Computed values

Within linear response in PBEsol, Pb6GaK2 (space group P-3m1, no. 164) is found to have an electron-phonon coupling constant of 1.20.
Measurements on CrLiS2 (P-3m1) find an ordered moment of 2.26 μB (for Cr, powder neutron diffraction). CrLiS2 (space group P-3m1, no. 164) was studied in r²SCAN+rVV10, where its maximum atomic magnetic moment μ_max equals 2.67 Bohr magnetons, its saturation magnetisation μ_0M_s equals 0.00 T and its magnetic energy difference ΔE = E_other − EFM (lowest-energy other order) equals -14 meV per magnetic atom.
SnPd2Lu (space group Fm-3m, no. 225) was studied in LAK, where its density of electronic states g(E) within roughly 0.2 eV on either side of the Fermi level equals 0.427 states/eV per atom and its mean Fermi speed equals 6.063 10⁵ m/s.
Within DFT (r2SCAN), YLuB4 (space group P6/mmm, no. 191) is found to have a magnetic moment per atom of 0.00 Bohr magnetons per atom.
Experimentally, BN (F-43m) has an electron mobility of 200 cm²/(V s) (cubic, 300 K) and a hole mobility of 500 cm²/(V s) (cubic, 300 K). Within PBEsol on HSE06 bands + spin-orbit coupling, c-BN is found to have a spherically averaged electron mobility μn (300 K) of 1154 cm²/Vs and a μh (300 K, directional average) of 345.6 cm²/Vs.
Within PET-MAD-S 1.6 (machine-learned potential), Be2CaSb2 (space group P-3m1, no. 164) (remark: doubtful: the cell is unstable against strain in DFT) is found to have a c11 of 110.8 GPa, a c12 of 30.29 GPa, a c13 of 34.70 GPa, a c33 of 93.48 GPa and a c44 of -35.30 GPa.
CaZnF4 (space group I41/a) was studied in DFT (PBE), where its theoretical electronic band gap equals 5.16 eV.
AuLi4NaO4 (space group C2/m, no. 12) was studied in hybrid DFT (HSE06), where its theoretical direct band gap equals 3.74 eV.